Calculated properties

At the DFT-HSE06 level, K2Rh3S4 (Fmmm) shows a calculated VBM–CBM gap of 1.2 eV.
At the DFT-HSE06 level, RuPtCu₂Al₂ (Fmm2, #42) (lattice fixed to that of RuCoCu₂Al₂) shows a calculated VBM–CBM gap of 0.0 eV.
According to HLE17, Ca3Al2O6 (I4/mmm) (at 6 GPa) has a calculated VBM–CBM gap of 3.9 eV.
According to DFT-HSE06, InAl₂F₉ (P321, #150) has a calculated VBM–CBM gap of 7.8 eV.